[r²SCAN+rVV10] Bi6SnTe10 (space group R-3m): ΔE(VB1–VB2) = 0.04 eV
[r2SCAN] BaB2S3O13 (space group Pnma): ΔE(VB1–VB2) = 0.00 eV
[r2SCAN] NaAlP2S6 (space group Fdd2): ΔE(VB1–VB2) = 0.00 eV
[r²SCAN+rVV10] PtGeSeS2 (space group C2/m): ΔE(VB1–VB2) = 0.30 eV
[r2SCAN] CaBeB14 (space group Imma): ΔE(VB1–VB2) = 0.51 eV
[r²SCAN+rVV10] RbKSe5 (space group Cm): ΔE(VB1–VB2) = 0.86 eV
[r2SCAN] PbTm2S4 (space group Pnma): ΔE(VB1–VB2) = 0.00 eV
[r2SCAN] La2MoO6 (space group I-42m): ΔE(VB1–VB2) = 0.04 eV
[r²SCAN+rVV10] KPrGeS4 (space group P21): ΔE(VB1–VB2) = 0.14 eV
[r²SCAN+rVV10] Ag3As11 (space group Cm): ΔE(VB1–VB2) = 0.20 eV
[r²SCAN+rVV10] C10H10CdCl2N2S2 (space group C2/c): ΔE(VB1–VB2) = 0.00 eV
[r²SCAN+rVV10] PtP2O6F2 (space group P-3): ΔE(VB1–VB2) = 0.15 eV
[r²SCAN+rVV10] Tl2TeI2Cl4 (space group I4/m): ΔE(VB1–VB2) = 1.06 eV
[r2SCAN] Ag4CdSi2S7 (space group Cc): ΔE(VB1–VB2) = 0.19 eV
[r2SCAN] PaNpO6 (space group I4/mmm): ΔE(VB1–VB2) = 0.29 eV
[r²SCAN+rVV10] C8N4S3 (space group P2_1/c): ΔE(VB1–VB2) = 0.04 eV
[r²SCAN+rVV10] C10H17ON (space group P1): ΔE(VB1–VB2) = 0.79 eV
[r2SCAN] wurtzite-stannite copper zinc silicon selenide: ΔE(VB1–VB2) = 0.15 eV
[r²SCAN+rVV10] K3VTe2Se2 (space group Fmm2): ΔE(VB1–VB2) = 0.14 eV
[r2SCAN] vanadium dioxide fluoride (VO2F) (space group Cc): ΔE(VB1–VB2) = 0.00 eV
[r2SCAN] ordered Sr0.5Ca0.5Ge2 (space group F-43m): ΔE(VB1–VB2) = 0.44 eV
[r²SCAN+rVV10] CsPbTaO4 (space group P21/m): ΔE(VB1–VB2) = 0.08 eV
[r2SCAN] Hf3Ni4Bi4 (space group I-42m): ΔE(VB1–VB2) = 0.00 eV
[r²SCAN+rVV10] Rb3HCl2 (space group P-3m1): ΔE(VB1–VB2) = 2.05 eV